At the DFT (r2SCAN) level, orthorhombic V2Pd3 (Cmcm) shows an energy above the ground-state hull of 33 meV atom⁻¹, an atomisation energy per atom of 4.59 eV per atom, a DOS at EF of 0.84 per eV per atom, a bare linear specific-heat coefficient γb of 9.85 mJ/(mol K²) and a theoretical density of 9.66 g/cm³.
According to DFT (r2SCAN), hexagonal GdNiP (P6_3/mmc) has an energy above the ground-state hull of 0.0 meV atom⁻¹, an atomisation energy per atom of 5.31 eV per atom, a DOS at EF of 0.37 per eV per atom, a bare linear specific-heat coefficient γb of 2.58 mJ/(mol K²) and a theoretical density of 7.92 g/cm³.
According to r2SCAN+rVV10, trigonal PdS2O6F2 (P-3) has a CV,m at 50 K of 47 J/(mol K), a CV,m at 100 K of 92 J/(mol K), a CV,m at 200 K of 146 J/(mol K), a CV,m at 298 K of 182 J/(mol K), a CV,m at 600 K of 235 J/(mol K) and a CV,m at 1000 K of 257 J/(mol K).
At the DFT (r2SCAN) level, orthorhombic LaPtAl (Pnma) shows an energy above the ground-state hull of 0.0 meV atom⁻¹, an atomisation energy per atom of 5.53 eV per atom, a DOS at EF of 0.42 per eV per atom, a bare linear specific-heat coefficient γb of 3.00 mJ/(mol K²), a theoretical density of 9.18 g/cm³ and a formation energy per atom including spin-orbit coupling of -1.115 eV per atom.